At the r2SCAN level, Na4SrSi3O9 in R32 shows an average electronic dielectric constant of 2.51.